Calculated properties

compound & symmetry & functional & bulk modulus [GPa] \\
\hline
magnesium indium nitride (Mg$_{6}$In$_{2}$N) & Fm$\bar{3}$m, no. 225 & DFT (r2SCAN) & 55 \\